Computed values

[r²SCAN+U and HSE06] BaMo2O2(P2O7)2 in P21/c: strongest infrared line = 963 cm-1, strongest infrared line's intensity = 3897 km/mol, total infrared intensity = 22829 km/mol, highest polar longitudinal frequency = 1268 cm-1
[r²SCAN+rVV10 and r²SCAN] BaP3 in No. 12: strongest infrared line = 122 cm-1, strongest infrared line's intensity = 158 km/mol, total infrared intensity = 658 km/mol, highest polar longitudinal frequency = 434 cm-1
[r²SCAN+U and HSE06] MnAl2Sb2(PO4)6 in R-3: strongest infrared line = 1012 cm-1, strongest infrared line's intensity = 8653 km/mol, total infrared intensity = 28713 km/mol, highest polar longitudinal frequency = 1347 cm-1
[r²SCAN and HSE06] WCuBa2O6 in No. 139: strongest infrared line = 584 cm-1, strongest infrared line's intensity = 3214 km/mol, total infrared intensity = 11209 km/mol, highest polar longitudinal frequency = 746 cm-1
[r²SCAN] Mg4SrBa3F16 in No. 8: strongest infrared line = 274 cm-1, strongest infrared line's intensity = 1049 km/mol, total infrared intensity = 5858 km/mol, highest polar longitudinal frequency = 577 cm-1
[r²SCAN+U and HSE06] NaCo(SO4)F·2H2O in No. 11: strongest infrared line = 3598 cm-1, strongest infrared line's intensity = 1726 km/mol, total infrared intensity = 9786 km/mol, highest polar longitudinal frequency = 3636 cm-1
[r²SCAN+rVV10 and r²SCAN] SrAu2SnS4 in I222: strongest infrared line = 314 cm-1, strongest infrared line's intensity = 397 km/mol, total infrared intensity = 1508 km/mol, highest polar longitudinal frequency = 355 cm-1
[r²SCAN] CaBa2Si4B2O14 in No. 121: strongest infrared line = 921 cm-1, strongest infrared line's intensity = 2726 km/mol, total infrared intensity = 17706 km/mol, highest polar longitudinal frequency = 1176 cm-1